First-principles data

ScInAl2N4 in C2/m by r²SCAN → unit cell dimension a 10.22 Å, unit-cell parameter b 3.063 Å, length of lattice vector c 5.260 Å, crystallographic density D_x 5.524 g/cm^3, mean nearest-neighbour distance 2.110 Å, lattice angle β of the conventional cell 99.81 deg
Ba2CuOsO6 in I4/m, -3% biaxial strain in the (001) plane by GGA-PBEsol → unit cell dimension a 5.418 Å, length of lattice vector c 8.974 Å, crystallographic density D_x 7.873 g/cm^3, mean nearest-neighbour distance 2.080 Å, smallest first-neighbour distance of oxygen 1.902 Å, maximum distance from O to its first-shell neighbors 1.980 Å